First-principles data

Within r2SCAN+rVV10, tetragonal RbErTe4 (P4/nbm, tetragonal) (remark: 4f levels left out) is found to have an energy above the ground-state hull of 0.0 meV/atom, a D_calc of 6.12 g/cm3 and a heat of formation with spin-orbit effects included of -1.077 eV/atom.